At the HSE level, Fe2O5Te (P21/c, monoclinic) shows a MFP below which phonons contribute 50% of κ_lat at 300 K (HSE06, BTE) of 53.2 nm and a four-phonon scattering fraction for heat-carrying phonons at 300 K (BTE, HSE06) of 4.5 %.
At the HSE level, SnAl4Ga2LiAs7 (P3m1, trigonal) shows a MFP below which phonons contribute 50% of κ_lat at 300 K (HSE06, BTE) of 37.7 nm, an isotropic average of κ_l at 300 K in the absence of isotopic disorder (HSE06 Boltzmann transport calculation) of 7.82 W m-1 K-1, a four-phonon scattering fraction for heat-carrying phonons at 300 K (BTE, HSE06) of 19.1 % and a maximum directional lattice thermal conductivity κ_lat at T = 300 K (BTE with HSE06 force constants) of 11.30 W m-1 K-1.